Computed values

According to PBE, Sr2NiO2Cl2 (I4/mmm) has a unit cell volume of 258.3 Å³ and a number of formula units Z of 2.
At the PBEsol level, BaCuTeF (#129) shows a unit cell volume of 176.5 Å³ and a number of atoms in the cell of 8.
According to optPBE-vdW, Ba3NP (P63/mmc) has a unit cell volume of 299.0 Å³ and a number of formula units Z of 2.
At the HSE12+SOC level, Ti3NbC4 (R-3m) shows a cell volume (hexagonal axes, 24 atoms) of 245.1 Å³.
At the PBEsol level, NbSiC₂ (#26) shows a conventional cell volume (8 atoms) of 92.82 Å³ and a volume per atom of 11.60 Å³.
According to PBEsol, InBi₃Sb₄O₁₂ (#1) has a cell volume V (Z = 1) of 335.0 Å³.
According to r2SCAN, Mn₃NbZn₈ (#156) has a unit-cell volume (Z = 1) of 175.1 Å³ and a volume per atom of 14.59 Å³.
According to r2SCAN, PtCu6Au3 (P21/m) has a unit cell volume (Z = 2) of 275.2 Å³.
At the r2SCAN level, EuF₂ (#129) shows a unit cell volume of 89.40 Å³ and a number of atoms in the cell of 6.
At the PBEsol level, Hf₂NiSi₂ (#127) shows a cell volume V (10 atoms) of 153.2 Å³ and a volume per atom of 15.32 Å³.
At the PBEsol level, In4Al2N3As3 (P3m1) shows a unit cell volume of 233.9 Å³ and a number of formula units Z of 1.
According to PBE, CuMnTe2 (R-3m) has a unit cell volume (hexagonal axes, Z = 3) of 266.1 Å³ and a volume per atom of 22.17 Å³.
At the r2SCAN+rVV10 level, Sr₂PdAuIn₄ (#38) shows a unit cell volume (16 atoms) of 395.4 Å³.
At the r2SCAN level, trigonal Te (P3121) shows a unit cell volume (3 atoms) of 107.2 Å³.
At the PBEsol level, AlGa5As6 (P31m) shows a cell volume V of 276.0 Å³, a number of formula units Z of 1 and a volume per atom of 23.00 Å³.
At the LDA level, WMo₂ (#65) shows a cell volume (Z = 4) of 181.4 Å³.
At the r2SCAN+rVV10 level, Mo₄Se₂STe₅ (#8) shows a conventional cell volume of 564.4 Å³ and a number of formula units Z of 2.
According to r2SCAN, InGaP2 (P3m1) has a volume of the unit cell (4 atoms) of 91.78 Å³ and a volume per atom of 22.94 Å³.
At the HSE06+D3 level, ScInSe₃ (#36) shows a conventional cell volume (20 atoms) of 517.0 Å³ and a volume per atom of 25.85 Å³.
According to r2SCAN, Sc₇Pt₂S₂ (#44) has a cell volume (Z = 2) of 433.2 Å³.
According to PBEsol, InGa₄PSb₄ (#82) has a unit-cell volume (20 atoms) of 551.6 Å³ and a volume per atom of 27.58 Å³.
At the rVV10 level, W₄SnS₁₀ (#8) shows a cell volume V (Z = 2) of 597.3 Å³.
According to r2SCAN, Pb₃Bi₂₄ThTe₁₂Se₁₂S₄ (#8) has a cell volume (112 atoms) of 3699 Å³ and a volume per atom of 33.03 Å³.
At the rev-vdW-DF2 level, WMo₃Se₃Te₅ (#156) shows a unit cell volume of 281.4 Å³, a number of formula units Z of 1 and a volume per atom of 23.45 Å³.
At the PET-MAD-S 1.6 (machine-learned potential) level, YMoC₂ (#194) shows a cell volume (8 atoms) of 99.78 Å³.
According to r2SCAN, Sc₄ZrC₄ (#87) has a volume of the conventional unit cell of 261.2 Å³ and a number of atoms in the cell of 18.
According to r2SCAN, V₅Ru₆Pt (#71) has a conventional cell volume (24 atoms) of 325.9 Å³ and a volume per atom of 13.58 Å³.
At the SevenNet-0 (machine-learned potential) level, PtCu₂ (#141) shows a conventional cell volume (24 atoms) of 315.4 Å³.
According to HISS, Sc₃Sb₂S (#164) has a volume of the unit cell (6 atoms) of 134.6 Å³.
At the PET-OMat-S (machine-learned potential) level, Ge₃Sn₃C₂ (#25) shows a volume of the unit cell of 164.6 Å³ and a number of formula units Z of 1.
At the revPBE level, perovskite RbMnF₃ shows a unit-cell volume (5 atoms) of 83.50 Å³.
According to LDA, CaNi2P2 (I4/mmm) has a conventional cell volume of 134.3 Å³, a number of atoms in the cell of 10 and a volume per atom of 13.43 Å³.